| Formula | Symmetry | Theory | Remark | Result |
|---|---|---|---|---|
| W2AlN3 | P3m1 | PET-OMAD-S (machine-learned potential) | - | unit cell volume 134.5 Å³; number of atoms in the cell 12 |
| Mn | Fm-3m | r2SCAN | doubtful | volume of the unit cell (4 atoms) 41.64 Å³ |
| Sc3 Sn1 | P63/mmc, hexagonal | HSEsol | - | unit cell volume (8 atoms) 177.6 Å³; volume per atom 22.20 Å³ |
| Ag1 Bi3 Te4 | I4/mmm, tetragonal | PBEsol | - | cell volume (Z = 2) 490.7 Å³ |
| Pd | - | r2SCAN | - | volume of the unit cell (4 atoms) 59.69 Å³ |
| Pd1 Pt1 Sc2 | Fm-3m, cubic | PET-MAD-S 1.6 (machine-learned potential) | - | conventional cell volume 282.5 Å³; number of atoms in the cell 16 |
| FeCoSi | Pnma | r2SCAN | - | unit cell volume 132.4 Å³; number of atoms in the cell 12 |
| Cd3Mg3S4Te2 | P3m1 | r2SCAN | - | unit-cell volume 327.7 Å³; number of atoms in the cell 12 |
| Al5 Cu4 Ru1 | P4/mmm, tetragonal | SOGGA | - | volume of the unit cell (Z = 1) 129.2 Å³ |
| Nb1 Pt3 | P63/mmc, hexagonal | SCAN | - | cell volume 121.5 Å³; number of formula units Z 2 |
| As3 Sr2 Zn2 | C2/m, monoclinic | r2SCAN | - | volume of the unit cell (28 atoms) 671.7 Å³ |
| Ag7 Au1 | Pmm2, orthorhombic | PBEsol | - | volume of the conventional unit cell 133.5 Å³; number of formula units Z 1 |
| Fe2 O3 | R-3, rhombohedral | r²SCAN+U | - | cell volume (hexagonal axes) 319.8 Å³; number of formula units Z 6 |
| Bi2 Cd1 Si1 | P3m1, trigonal | PBEsol | - | unit cell volume (Z = 1) 133.5 Å³; volume per atom 33.37 Å³ |
| S1 Se1 Te2 Zn4 | P-4m2, tetragonal | Stillinger-Weber (force field) | - | cell volume V 199.3 Å³; number of formula units Z 1; volume per atom 24.91 Å³ |
| NaB2F7 | C2/c | r2SCAN | - | unit cell volume 586.0 Å³; number of formula units Z 4 |
| As1 In4 P3 | P-43m, cubic | r²SCAN+rVV10 | - | unit cell volume 209.0 Å³; number of atoms in the cell 8 |
| N2 O1 Zr6 | P42/mnm, tetragonal | r2SCAN | - | volume of the conventional unit cell (18 atoms) 289.4 Å³; volume per atom 16.08 Å³ |
| Ga1 Si2 Y1 | P4/mmm, tetragonal | MS-B86bl | - | unit cell volume 73.36 Å³; number of formula units Z 1; volume per atom 18.34 Å³ |
| Cs4 Se14 Ta7 | P-6, hexagonal | r2SCAN | - | volume of the unit cell 685.2 Å³; number of formula units Z 1; volume per atom 27.41 Å³ |
| Al1 P3 Si1 | Pnma, orthorhombic | r2SCAN | - | unit cell volume (Z = 4) 355.2 Å³ |
| Ba3 Pd4 Sn2 | C2/m, monoclinic | r2SCAN | - | cell volume (18 atoms) 491.6 Å³ |
| Cr2RhO6 | P42/mnm | r2SCAN | - | unit cell volume (18 atoms) 175.3 Å³ |
| Ag1 Pd1 | Pmmn, orthorhombic | PBEsol | - | volume of the unit cell (Z = 2) 62.18 Å³ |
| hcp Cu | - | PBEsol | - | conventional cell volume (2 atoms) 22.73 Å³ |
| Pt1 Yb1 | Pm-3m, cubic | r2SCAN | doubtful | cell volume 40.69 Å³; number of atoms in the cell 2; volume per atom 20.35 Å³ |
| Ag1 In2 Ni1 | Imm2, orthorhombic | r2SCAN | - | unit cell volume (Z = 2) 150.7 Å³ |
| Li1 S1 Te2 | Cm, monoclinic | r2SCAN | - | volume of the unit cell 213.2 Å³; number of formula units Z 2 |
| H1 O3 Ta1 | R3c, rhombohedral | PET-OMat-S (machine-learned potential) | - | conventional cell volume (hexagonal axes) 273.5 Å³; number of atoms in the cell 30; volume per atom 9.118 Å³ |
| EuMn4B4 | P42/n | PBE+U | - | unit-cell volume (Z = 2) 200.9 Å³ |
| Ag1 Al1 Te2 | P42/m, tetragonal | vdW-DF3-opt1 | - | volume of the conventional unit cell 264.6 Å³; number of atoms in the cell 8 |
| Hg1 Pb3 S5 Zn1 | R3m, rhombohedral | SevenNet-0 (machine-learned potential) | - | cell volume (hexagonal axes, Z = 3) 894.4 Å³ |